Computed values

Task: estimate the DFT (r2SCAN) result for tetragonal copper beryllium gallium selenide (CuBe2GaSe4) [I-42m].
Answer: E_g (r2SCAN, 300 K) 1.84 eV